First-principles data

1. CrO6SeTl (P312): r2SCAN net magnetic moment per f.u. 0.00 Bohr magnetons
2. NO2Si (Fdd2): r2SCAN net magnetic moment per f.u. 0.00 Bohr magnetons
3. AgGaOS (P2_1/c): HSE06 net magnetic moment per f.u. 0.00 Bohr magnetons
4. ScTe2 (P-3m1): vdW-DF-cx net magnetic moment per f.u. 0.00 Bohr magnetons
5. ErEuTe2 (R-3m): r2SCAN+rVV10 (remark: 4f moments left out; the magnetic order is undecided) net magnetic moment per f.u. 0.00 Bohr magnetons
6. Al7Os5W (I4mm): r2SCAN net magnetic moment per f.u. 0.00 Bohr magnetons
7. FNZr (R-3m): rev-vdW-DF2 net magnetic moment per f.u. 0.00 Bohr magnetons
8. Ge4Te5 (P-3m1): r2SCAN+rVV10 net magnetic moment per f.u. 0.00 Bohr magnetons
9. GeSe (P2_1/m): optB86b-vdW net magnetic moment per f.u. 0.00 Bohr magnetons
10. Er2SrTe4 (R-3m): r2SCAN+rVV10 (remark: 4f moments left out) net magnetic moment per f.u. 0.00 Bohr magnetons
11. MgO6Sr2Te (I4/m): r2SCAN+U+rVV10 net magnetic moment per f.u. 0.00 Bohr magnetons
12. Mn2GaGe (Fm-3m): PBEsol (remark: another spin order may be lower) net magnetic moment per f.u. 2.62 Bohr magnetons
13. NNb3 (P6_322): r2SCAN net magnetic moment per f.u. 0.00 Bohr magnetons
14. N16NbY7Zr8 (P-1): r2SCAN net magnetic moment per f.u. 0.00 Bohr magnetons
15. K2NiCoH6 (P-3m1): HSE06 (remark: another spin order may be lower) net magnetic moment per f.u. 1.0 Bohr magnetons
16. As7Ca2Ni12 (P-6): PBE net magnetic moment per f.u. 0.00 Bohr magnetons
17. YAlSb (P4/nmm): r2SCAN net magnetic moment per f.u. 0.00 Bohr magnetons
18. EuPdCdIn (F-43m): PBEsol (remark: another spin order may be lower) net magnetic moment per f.u. 6.88 Bohr magnetons
19. SrSiH8 (P-31c): PBE net magnetic moment per f.u. 0.00 Bohr magnetons
20. AlGe8Sb (Pmn21): r2SCAN+rVV10 net magnetic moment per f.u. 0.00 Bohr magnetons
21. CaGa2Li3 (C2/m): PBEsol net magnetic moment per f.u. 0.00 Bohr magnetons
22. Bi2O5Se (Cc): r2SCAN+rVV10 net magnetic moment per f.u. 0.00 Bohr magnetons
23. SrY6OsBr12 (R-3): r2SCAN+rVV10 net magnetic moment per f.u. 2.0 Bohr magnetons
24. Li2O6TeTi (Pnn2): HSE06 net magnetic moment per f.u. 0.00 Bohr magnetons